K3Cu2MgF9 (space group Cmcm) was studied in r2SCAN meta-GGA, where its total magnetic moment equals 0.00 μB/formula unit.

Bi2 Ce1 S6 Tl3 (space group C2/m) was studied in r²SCAN+rVV10, where its total magnetic moment equals 1.00 μB/formula unit.

O14 Sr5 W3 (space group Cc) was studied in HSE06 hybrid DFT, where its total magnetic moment equals 0.00 μB/formula unit.

KBiRu2O6 (space group Imm2) was studied in vdW-DF-C09 (remark: another spin order may be lower), where its total magnetic moment equals 3.04 μB/formula unit.

Ag2SnTe2 (space group P63/mmc) was studied in r²SCAN+rVV10, where its total magnetic moment equals 0.00 μB/formula unit.

Cr1 Ga1 Mn1 Pt1 (space group F-43m) was studied in r2SCAN meta-GGA, where its total magnetic moment equals 0.97 μB/formula unit.

Within r2SCAN meta-GGA, C4 N1 Sc8 (space group R-3m) is found to have a total magnetic moment of 1.09 μB/formula unit.

Within r²SCAN+rVV10, barium selenite (space group P2_1/m) is found to have a total magnetic moment of 0.00 μB/formula unit.

Cu1 Ga1 Ge2 P4 (space group I-42m) was studied in r2SCAN meta-GGA, where its total magnetic moment equals 0.00 μB/formula unit.

Within DFT (PBE), spinel lithium manganese oxide is found to have a total magnetic moment of 7.0 μB/formula unit.

Within mTASK, Fe1 Ga1 I6 (space group Cm) (remark: another spin order may be lower) is found to have a total magnetic moment of 5.00 μB/formula unit.

ruthenium dinitride (space group Pnnm) was studied in DFT (PBEsol), where its total magnetic moment equals 0.00 μB/formula unit.